At the HSE06 hybrid DFT level, the (2 1 0) face of CdZn₇Se₈ (cadmium zinc selenide) [No. 216] (top layer 2 Se (out of 3 Se), then 4 Zn, from the bulk band edges) shows a surface ionisation energy of 6.81 eV. According to r2SCAN+U, the (0001) face of NiGeO₃ [No. 148] has a surface ionisation energy of 5.76 eV. According to r2SCAN+rVV10, the (010) surface of Be2PoTe [Pna21] has a surface ionisation energy of 5.15 eV. According to r2SCAN meta-GGA, the (112̄0) face of copper chromium diselenide (CuCrSe₂) [No. 160] (top layer CuCrSe₂, then CuCrSe₂, from the bulk band edges) has a surface ionisation energy of 5.09 eV. At the r2SCAN+rVV10 level, the (100) surface of AlGeP [Imm2] shows a surface ionisation energy of 5.05 eV. According to r2SCAN+U+rVV10, the (1 0 5) face of Fe₂Ca₃O₅Cl₂ [No. 139] (top layer half a plane of Ca, then O, from the bulk band edges) has a surface ionisation energy of 4.78 eV. According to r2SCAN meta-GGA, the (1 0 0) face of ZnSrAsF [No. 129] (top layer ZnSrAsF, then ZnSrAsF, from the bulk band edges) has a surface ionisation energy of 3.71 eV. According to HSE06 hybrid DFT, the (112̄0) face of CuNd₃GeS₇ [No. 173] (top layer Nd, then NdS, from the bulk band edges) (remark: 4f levels left out) has a surface ionisation energy of 4.67 eV. According to WC, the (0 0 1) face of lithium oxide (Li₂O) [No. 62] (11.7-Å-thick slab) has a surface ionisation energy of 3.86 eV. According to DFT (PBEsol), the (1 0 0) face of In₅PAs₂Sb₂ [No. 44] (8.8-Å-thick slab) has a surface ionisation energy of 4.83 eV. According to r2SCAN meta-GGA, the (001) surface of Cu2MgSiS4 [I-42m] (ending in half a plane of Cu over 2 S, from the bulk band edges) has a surface ionisation energy of 4.98 eV. Experimentally, SiC (phase not stated) has a surface ionisation energy of 6.5 eV (approximate value). At the r2SCAN meta-GGA level, the (0 0 1) face of silicon carbide (SiC) [No. 61] shows a surface ionisation energy of 5.60 eV. According to HSE06 hybrid DFT, the (1 0 0) face of barium disilicate (BaSi₂O₅) [No. 62] (top layer Ba, then 2 O, from the bulk band edges) has a surface ionisation energy of 6.01 eV. At the r2SCAN meta-GGA level, the (0 1 0) face of TlCuHfS₃ (thallium copper hafnium sulfide) [No. 63] (top layer Tl, then 2 S, from the bulk band edges) shows a surface ionisation energy of 4.21 eV. According to r2SCAN meta-GGA, the (1 1 1̄) face of Zn₃Mn₃O₈ (zinc manganese oxide) [No. 12] (top layer Zn, then 2 O, from the bulk band edges) has a surface ionisation energy of 4.18 eV. At the r2SCAN meta-GGA level, the (0 1 2) face of BaAu₂P₄ (barium gold phosphide) [No. 70] (top layer Au, then P, from the bulk band edges) shows a surface ionisation energy of 4.42 eV.